Calculated properties

formula, symmetry, case, theory, remark, result
Ba3Y2P4, C2/m, -, r²SCAN, -, volume 30 Å³/atom
"Mg0.4375Hg0.5625S/Hg0.125Cd0.375Mg0.5S heterostructure, pseudomorphic on InP(001)", -, -, HSE06 + SOC, -, electron barrier from the first layer into the second 0.585 eV; hole barrier from the first layer into the second 0.317 eV; calculated first layer's gap 1.735 eV; calculated second layer's gap 2.637 eV
orthorhombic Hf6CoPt2, #38, -, r²SCAN, -, mean Bader charge (Hf) 1.13 e; mean Bader charge (Co) -2.11 e; mean Bader charge (Pt) -2.35 e
corundum (Al2O3), -, defect pair of Cl substituting for O and Si substituting for Al, r²SCAN, some electrons of Si_Al(-2) may be the host's own, binding energy (positive if they attract) (Cl_O(+1) + Si_Al(-2) → Cl_O–Si_Al(-1)) 2.02 eV